With r2SCAN, we obtain for YMoN3 [Pmc21] (at 300 K) a phonon frequency below which 50% of the heat is carried for a grain size of 100 nm of 100 1/cm and a phonon frequency below which 90% of the heat is carried for a grain size of 100 nm of 326 1/cm.
Calculations on 2H-silver ferrite [P6<sub>3</sub>/mmc, #194] (T/K = 600) with r2SCAN+U yield a phonon frequency below which 50% of the heat is carried for a grain size of 100 nm of 117 1/cm and a phonon frequency below which 90% of the heat is carried for a grain size of 100 nm of 284 1/cm.
Calculations on CaMgGe [Pnma] (at 300 K) with r2SCAN yield a phonon frequency below which 50% of the heat is carried for a grain size of 100 nm of 80 1/cm and a phonon frequency below which 90% of the heat is carried for a grain size of 100 nm of 148 1/cm.
With r2SCAN, we obtain for antiperovskite Mg<sub>3</sub>BiN (T/K = 300) a phonon frequency below which 50% of the heat is carried for a grain size of 100 nm of 92 1/cm and a phonon frequency below which 90% of the heat is carried for a grain size of 100 nm of 312 1/cm.
Calculations on aluminum niobate (AlNbO<sub>4</sub>) [Pbcn, #60] (T/K = 300) with r2SCAN yield a phonon frequency below which 50% of the heat is carried for a grain size of 100 nm of 139 1/cm and a phonon frequency below which 90% of the heat is carried for a grain size of 100 nm of 358 1/cm.
With r2SCAN, we obtain for SnWO4 [P21/c] (at 300 K) a phonon frequency below which 50% of the heat is carried for a grain size of 100 nm of 42 1/cm and a phonon frequency below which 90% of the heat is carried for a grain size of 100 nm of 323 1/cm.
With r2SCAN+rVV10, we obtain for Ba<sub>2</sub>MgAs<sub>2</sub> [Cmc2<sub>1</sub>, #36] (T/K = 300) a phonon frequency below which 50% of the heat is carried for a grain size of 100 nm of 44 1/cm and a phonon frequency below which 90% of the heat is carried for a grain size of 100 nm of 113 1/cm.
Calculations on La2Te4O11 [C2/c] (at 300 K) with r2SCAN yield a phonon frequency below which 50% of the heat is carried for a grain size of 100 nm of 45 1/cm and a phonon frequency below which 90% of the heat is carried for a grain size of 100 nm of 232 1/cm.
Calculations on TmBi2O4Br [P4/mmm] (at 600 K) with r2SCAN yield a phonon frequency below which 50% of the heat is carried for a grain size of 100 nm of 62 1/cm and a phonon frequency below which 90% of the heat is carried for a grain size of 100 nm of 335 1/cm.
With r2SCAN, we obtain for AgIrTeO6 [P-31c] (at 300 K) a phonon frequency below which 50% of the heat is carried for a grain size of 100 nm of 61 1/cm and a phonon frequency below which 90% of the heat is carried for a grain size of 100 nm of 167 1/cm.
With r2SCAN, we obtain for manganese gallium selenide (MnGa<sub>2</sub>Se<sub>4</sub>) [I-42m, #121] (T/K = 300) a phonon frequency below which 50% of the heat is carried for a grain size of 100 nm of 53 1/cm and a phonon frequency below which 90% of the heat is carried for a grain size of 100 nm of 99 1/cm.
With r2SCAN+U, we obtain for LaUO<sub>2</sub>Cl<sub>2</sub> [P4mm, #99] (T/K = 300) a phonon frequency below which 50% of the heat is carried for a grain size of 100 nm of 76 1/cm and a phonon frequency below which 90% of the heat is carried for a grain size of 100 nm of 361 1/cm.
With r2SCAN, we obtain for changchengite (BiIrS) (T/K = 600) a phonon frequency below which 50% of the heat is carried for a grain size of 100 nm of 61 1/cm and a phonon frequency below which 90% of the heat is carried for a grain size of 100 nm of 98 1/cm.
With r2SCAN+rVV10, we obtain for BaCaZnAs2 [Cmc21] (at 600 K) a phonon frequency below which 50% of the heat is carried for a grain size of 100 nm of 48 1/cm and a phonon frequency below which 90% of the heat is carried for a grain size of 100 nm of 136 1/cm.
With r2SCAN+U, we obtain for triclinic CaNiO₇P₂ [P-1, No. 2] (600 K) a phonon frequency below which 50% of the heat is carried for a grain size of 100 nm of 104 1/cm and a phonon frequency below which 90% of the heat is carried for a grain size of 100 nm of 590 1/cm.
Calculations on Cd<sub>4</sub>Te<sub>3</sub>S [Pmm2, #25] (T/K = 300) with r2SCAN+rVV10 yield a phonon frequency below which 50% of the heat is carried for a grain size of 100 nm of 30 1/cm and a phonon frequency below which 90% of the heat is carried for a grain size of 100 nm of 84 1/cm.
With r2SCAN, we obtain for gamma-lithium metaborate (T/K = 300) a phonon frequency below which 50% of the heat is carried for a grain size of 100 nm of 192 1/cm and a phonon frequency below which 90% of the heat is carried for a grain size of 100 nm of 426 1/cm.
Calculations on ScGaO<sub>3</sub> [P6<sub>3</sub>cm, #185] (T/K = 600) with r2SCAN yield a phonon frequency below which 50% of the heat is carried for a grain size of 100 nm of 97 1/cm and a phonon frequency below which 90% of the heat is carried for a grain size of 100 nm of 250 1/cm.
Calculations on Mn<sub>3</sub>TiSe<sub>6</sub> [R3, #146] (T/K = 300) with r2SCAN yield a phonon frequency below which 50% of the heat is carried for a grain size of 100 nm of 50 1/cm and a phonon frequency below which 90% of the heat is carried for a grain size of 100 nm of 105 1/cm.
With r2SCAN, we obtain for CuCoPtS<sub>4</sub> [Imma, #74] (T/K = 300) a phonon frequency below which 50% of the heat is carried for a grain size of 100 nm of 79 1/cm and a phonon frequency below which 90% of the heat is carried for a grain size of 100 nm of 191 1/cm.
Calculations on Mg<sub>5</sub>Ni<sub>3</sub>O<sub>8</sub> [R-3m, #166] (T/K = 300) with r2SCAN+U yield a phonon frequency below which 50% of the heat is carried for a grain size of 100 nm of 156 1/cm and a phonon frequency below which 90% of the heat is carried for a grain size of 100 nm of 388 1/cm.
Calculations on InAsS4 [I-4] (at 600 K) with r2SCAN+rVV10 yield a phonon frequency below which 50% of the heat is carried for a grain size of 100 nm of 39 1/cm and a phonon frequency below which 90% of the heat is carried for a grain size of 100 nm of 66 1/cm.
Calculations on In5P3S3 [Pmm2] (at 300 K) with r2SCAN+rVV10 yield a phonon frequency below which 50% of the heat is carried for a grain size of 100 nm of 55 1/cm and a phonon frequency below which 90% of the heat is carried for a grain size of 100 nm of 126 1/cm.
Calculations on CsAs<sub>4</sub>O<sub>6</sub>I [P6/mmm, #191] (T/K = 300) with r2SCAN+rVV10 yield a phonon frequency below which 50% of the heat is carried for a grain size of 100 nm of 113 1/cm and a phonon frequency below which 90% of the heat is carried for a grain size of 100 nm of 219 1/cm.